[HISS] D022 Al₃Nb: electronic DOS in a window of about ±0.2 eV centered on the Fermi energy = 0.114 states/eV per atom
[DFT-LDA] ZnNaCs₂F₆ [Fm-3m, #225], (111) plane strained biaxially by -0.5% (remark: doubtful: the average over energy may be far from the value at the Fermi level itself, and can even change the other way): electronic DOS in a window of about ±0.2 eV centered on the Fermi energy = 1.081 states/eV per atom
[optPBE-vdW] Ti2AuC [R3m]: electronic DOS in a window of about ±0.2 eV centered on the Fermi energy = 1.034 states/eV per atom, Fermi-surface average of vF = 1.649 10⁵ m/s
[GGA-PBEsol] SnCoPt [C2/m, #12]: electronic DOS in a window of about ±0.2 eV centered on the Fermi energy = 0.820 states/eV per atom, spin polarization near EF = -46.01 %, Voigt–Reuss–Hill shear modulus = 60.91 GPa, VRH Young's modulus = 164.2 GPa, maximum atom-resolved spin moment = 1.123 μ_B, Poisson's ratio (Voigt–Reuss–Hill average) = 0.348
[HSE06 hybrid DFT] Co₂ZrAs₂ [P-3m1, #164], at the lattice parameters of ZrCo₂P₂: electronic DOS in a window of about ±0.2 eV centered on the Fermi energy = 0.408 states/eV per atom
[HSE06 hybrid DFT] WRu4Al3 [P4/mmm]: electronic DOS in a window of about ±0.2 eV centered on the Fermi energy = 0.210 states/eV per atom
[DFT-LDA] SrAu2Al3 [P6/mmm]: electronic DOS in a window of about ±0.2 eV centered on the Fermi energy = 0.324 states/eV per atom
[r2SCAN meta-GGA] CuFe₄Ta₅ [P4/mmm, #123]: electronic DOS in a window of about ±0.2 eV centered on the Fermi energy = 0.658 states/eV per atom, spin polarization near EF = 44.44 %, maximum atom-resolved spin moment = 1.552 μ_B
[r2SCAN meta-GGA] A15 SnNb₃, (001) biaxial strain, ε∥ = +3%, ε⊥ = 0: electronic DOS in a window of about ±0.2 eV centered on the Fermi energy = 1.230 states/eV per atom, mean in-plane stress σ∥ (positive = tensile) = 9.579 GPa
[r2SCAN meta-GGA] TiHf3 [P4/mmm]: electronic DOS in a window of about ±0.2 eV centered on the Fermi energy = 1.722 states/eV per atom, Fermi-surface average of vF = 2.973 10⁵ m/s, free-carrier plasma energy averaged over all directions = 5.534 eV, intraband plasma energy for polarisation parallel to the basal plane = 5.029 eV, free-carrier plasma energy in the c direction = 6.426 eV, (ρλ)_avg over directions = 6.510 10⁻¹⁶ Ω m²
[r2SCAN meta-GGA] CuSrSi [P6₃/mmc, #194] (remark: doubtful: the average over energy may be far from the value at the Fermi level itself, and can even change the other way): electronic DOS in a window of about ±0.2 eV centered on the Fermi energy = 0.642 states/eV per atom
[GGA-PBEsol] Sc3Zn2Ga [P-3m1], (11-20) surface, 9.3 Å film: electronic DOS in a window of about ±0.2 eV centered on the Fermi energy = 1.067 states/eV per atom